r²SCAN predicts that AlZnPd4 (Pnma) has a shortest Pd–Al bond length of 2.50 Å and a shortest Pd–Zn bond length of 2.62 Å.